Computed values

beta-TeO3, +1.6% biaxial strain in (10-10), no Poisson relaxation / DFT-PBEsol / E_strain 5.619 meV atom⁻¹ / mean in-plane stress σ_∥ (positive = tensile) 4.663 GPa
SnPt2S3Se3 in P3m1, no. 156, -2.4% biaxial strain in (0001), no Poisson relaxation / rVV10 / E_strain 16.28 meV atom⁻¹ / mean in-plane stress σ_∥ (positive = tensile) -5.220 GPa
ordered SbScSe1.5Te1.5 in R3m, no. 160, ε_biax = -0.5% in the (0001) plane / rev-vdW-DF2 / E_strain 0.443 meV atom⁻¹ / mean in-plane stress σ_∥ (positive = tensile) -0.457 GPa
In5GaP3Sb3 in P3m1, no. 156, uniaxial [0001] strain of +2.4% / PET-MAD-S 1.6 (machine-learned potential) / E_strain 4.570 meV atom⁻¹ / stress along the uniaxial loading direction (positive for tension) 2.106 GPa
LiAuH2 in R-3m, no. 166, under uniaxial strain of -3% in the [11-20] direction, other dimensions fixed / PBEsol0 / E_strain 2.023 meV atom⁻¹ / stress along the uniaxial loading direction (positive for tension) -2.225 GPa
Mg4CuGa in I422, no. 97, ε_biax = +1.5% in the (100) plane / DFT-PBEsol (remark: doubtful) / E_strain 0.964 meV atom⁻¹